DFT results

| Crystal | Space group | Method | Remark | Result |
|---|---|---|---|---|
| Sr4PtBi2 | I-42d | DFT-r2SCAN | - | cell volume (Z = 4) 970.8 Å³; volume per atom 34.67 Å³ |
| Fe6Ga2Al | C2/m | DFT-r2SCAN | - | cell volume 225.6 Å³; number of atoms in the cell 18 |
| RuPt2Au | R-3m | DFT-PBEsol | - | cell volume (hexagonal axes) 180.7 Å³; number of formula units Z 3 |
| GaInAlN3 | P3m1 | PET-OMat-S (machine-learned potential) | - | cell volume 62.35 Å³; number of formula units Z 1; volume per atom 10.39 Å³ |
| NaLiZnTe2 | P3m1 | optB86b-vdW | - | cell volume (5 atoms) 130.6 Å³ |
| defect chalcopyrite HgIn2Te4 | I-4 | r2SCAN+D4 | - | cell volume (14 atoms) 497.8 Å³ |
| Ba3In2As3P | C2 | PET-OMat-S (machine-learned potential) | - | cell volume (Z = 4) 1181 Å³ |
| HoFeGe | Pnma | DFT-PBE | - | cell volume (12 atoms) 214.3 Å³; volume per atom 17.86 Å³ |
| Na3SbSe3 | P213 | r2SCAN+rVV10 | - | cell volume (Z = 4) 710.6 Å³; volume per atom 25.38 Å³ |
| C6H18N8O6S2 | P-1 | r2SCAN+D3(BJ) | doubtful: the cell isn't fully relaxed | cell volume (Z = 1) 357.5 Å³; volume per atom 8.937 Å³ |
| Ba3WO3N2 | Cc | r2SCAN+rVV10 | - | cell volume (Z = 4) 656.6 Å³ |
| chalcopyrite zinc tin phosphide | I-42d | MACE-MPA-0+D3(BJ) (machine-learned potential) | - | cell volume (16 atoms) 361.5 Å³ |
| BiSbSiO5 | Cm | DFT-PBEsol | - | cell volume 436.4 Å³; number of formula units Z 4 |
| Mo5NiGe2 | I4/mcm | DFT-r2SCAN | - | cell volume (Z = 4) 465.0 Å³ |
| sodium orthovanadate (Na3VO4) | P-43n | DFT-r2SCAN | - | cell volume (Z = 2) 220.5 Å³ |
| InGa4AsSb4 | R3m | PET-MAD-S 1.6 (machine-learned potential) | - | cell volume (hexagonal axes) 866.1 Å³; number of formula units Z 3 |
| LiYCd2Te4 | P-3m1 | r2SCAN+rVV10 | - | cell volume (8 atoms) 254.0 Å³; volume per atom 31.75 Å³ |
| W3MoN4 | P-6m2 | SOGGA11 | - | cell volume 80.61 Å³; number of formula units Z 1 |
| Zn4FeSe5 | R3m | DFT-r2SCAN | - | cell volume (hexagonal axes) 681.9 Å³; number of atoms in the cell 30 |
| Ag3TeSe3F | R3m | DFT-r2SCAN | - | cell volume (hexagonal axes) 641.3 Å³; number of formula units Z 3 |
| La2Al2S | R-3m | DFT-PBEsol | - | cell volume (hexagonal axes, 15 atoms) 369.7 Å³ |
| PbHgSTe | R3m | PET-OMAD-S (machine-learned potential) | - | cell volume (hexagonal axes, 12 atoms) 401.3 Å³ |
| KAu4In4 | I422 | DFT-r2SCAN | - | cell volume (Z = 2) 470.9 Å³ |
| Na5InCl8 | Cmmm | r2SCAN+rVV10 | - | cell volume (Z = 2) 683.2 Å³ |